Computed values

* YPd4ZnAl2 (space group No. 166): DFT (r2SCAN) reflectance at a wavelength of 450 nm 49 %, reflectance at a wavelength of 550 nm 61 %, reflectance at a wavelength of 633 nm 73 %, reflectance at a wavelength of 650 nm 75 %
* CaPtIn (space group No. 62): DFT (r2SCAN) reflectance at a wavelength of 450 nm 49 %, reflectance at a wavelength of 550 nm 46 %, reflectance at a wavelength of 633 nm 53 %, reflectance at a wavelength of 650 nm 54 %
* SrPdCuAs2 (space group No. 129): DFT (r2SCAN) reflectance at a wavelength of 450 nm 27 %, reflectance at a wavelength of 550 nm 25 %, reflectance at a wavelength of 633 nm 49 %, reflectance at a wavelength of 650 nm 53 %
* Sc2Mg2Ir4B (space group No. 139): DFT (r2SCAN) reflectance at a wavelength of 450 nm 46 %, reflectance at a wavelength of 550 nm 53 %, reflectance at a wavelength of 633 nm 60 %, reflectance at a wavelength of 650 nm 59 %
* MgPd4In (space group Cmmm): DFT (r2SCAN) reflectance at a wavelength of 450 nm 49 %, reflectance at a wavelength of 550 nm 56 %, reflectance at a wavelength of 633 nm 62 %, reflectance at a wavelength of 650 nm 62 %
* Y2Rh5InB2 (space group No. 127): DFT (r2SCAN) reflectance at a wavelength of 450 nm 45 %, reflectance at a wavelength of 550 nm 49 %, reflectance at a wavelength of 633 nm 50 %, reflectance at a wavelength of 650 nm 50 %
* ScTiGa6 (space group P4/mmm): DFT (r2SCAN) reflectance at a wavelength of 450 nm 59 %, reflectance at a wavelength of 550 nm 63 %, reflectance at a wavelength of 633 nm 59 %, reflectance at a wavelength of 650 nm 58 %
* Pd4Cu5Au (space group No. 123): DFT (r2SCAN) reflectance at a wavelength of 450 nm 55 %, reflectance at a wavelength of 550 nm 61 %, reflectance at a wavelength of 633 nm 64 %, reflectance at a wavelength of 650 nm 65 %
* CoNi4Pd3 (space group No. 139): DFT (r2SCAN) reflectance at a wavelength of 450 nm 67 %, reflectance at a wavelength of 550 nm 71 %, reflectance at a wavelength of 633 nm 73 %, reflectance at a wavelength of 650 nm 74 %
* Nb6ZnSn (space group No. 65): DFT (r2SCAN) reflectance at a wavelength of 450 nm 55 %, reflectance at a wavelength of 550 nm 61 %, reflectance at a wavelength of 633 nm 61 %, reflectance at a wavelength of 650 nm 61 %
* Ti3Ga2Al3 (space group No. 47): DFT (r2SCAN) reflectance at a wavelength of 450 nm 48 %, reflectance at a wavelength of 550 nm 51 %, reflectance at a wavelength of 633 nm 53 %, reflectance at a wavelength of 650 nm 53 %
* Y5AsS4 (space group No. 71): DFT (r2SCAN) reflectance at a wavelength of 450 nm 10 %, reflectance at a wavelength of 550 nm 42 %, reflectance at a wavelength of 633 nm 77 %, reflectance at a wavelength of 650 nm 79 %
* WMo4Cr (space group No. 123): DFT (r2SCAN) reflectance at a wavelength of 450 nm 58 %, reflectance at a wavelength of 550 nm 59 %, reflectance at a wavelength of 633 nm 58 %, reflectance at a wavelength of 650 nm 59 %
* LaRu4P3 (space group No. 123): DFT (r2SCAN) reflectance at a wavelength of 450 nm 48 %, reflectance at a wavelength of 550 nm 47 %, reflectance at a wavelength of 633 nm 43 %, reflectance at a wavelength of 650 nm 44 %
* CaSn2P2 (space group No. 166): r2SCAN+rVV10 reflectance at a wavelength of 450 nm 50 %, reflectance at a wavelength of 550 nm 43 %, reflectance at a wavelength of 633 nm 43 %, reflectance at a wavelength of 650 nm 43 %
* LaPt6B2 (space group P6/mmm): DFT (r2SCAN) reflectance at a wavelength of 450 nm 56 %, reflectance at a wavelength of 550 nm 50 %, reflectance at a wavelength of 633 nm 45 %, reflectance at a wavelength of 650 nm 44 %
* YRh2B2C (space group No. 139): DFT (r2SCAN) reflectance at a wavelength of 450 nm 51 %, reflectance at a wavelength of 550 nm 50 %, reflectance at a wavelength of 633 nm 50 %, reflectance at a wavelength of 650 nm 50 %
* NbVPd2 (space group No. 123): DFT (r2SCAN) reflectance at a wavelength of 450 nm 53 %, reflectance at a wavelength of 550 nm 58 %, reflectance at a wavelength of 633 nm 63 %, reflectance at a wavelength of 650 nm 63 %
* La4Ni2C5 (space group No. 25): DFT (r2SCAN) reflectance at a wavelength of 450 nm 40 %, reflectance at a wavelength of 550 nm 41 %, reflectance at a wavelength of 633 nm 41 %, reflectance at a wavelength of 650 nm 42 %
* Ca3Mg7Pd4 (space group No. 12): DFT (r2SCAN) reflectance at a wavelength of 450 nm 67 %, reflectance at a wavelength of 550 nm 78 %, reflectance at a wavelength of 633 nm 80 %, reflectance at a wavelength of 650 nm 81 %
* Sc4InC2Bi (space group No. 187): DFT (r2SCAN) reflectance at a wavelength of 450 nm 40 %, reflectance at a wavelength of 550 nm 49 %, reflectance at a wavelength of 633 nm 49 %, reflectance at a wavelength of 650 nm 49 %
* Sc2AsSe (space group No. 166): DFT (r2SCAN) reflectance at a wavelength of 450 nm 33 %, reflectance at a wavelength of 550 nm 28 %, reflectance at a wavelength of 633 nm 25 %, reflectance at a wavelength of 650 nm 25 %
* NbMn4Ir (space group F-43m): DFT (r2SCAN) reflectance at a wavelength of 450 nm 56 %, reflectance at a wavelength of 550 nm 59 %, reflectance at a wavelength of 633 nm 62 %, reflectance at a wavelength of 650 nm 62 %
* Ca12Ag6Ga (space group No. 204): DFT (r2SCAN) reflectance at a wavelength of 450 nm 59 %, reflectance at a wavelength of 550 nm 65 %, reflectance at a wavelength of 633 nm 64 %, reflectance at a wavelength of 650 nm 64 %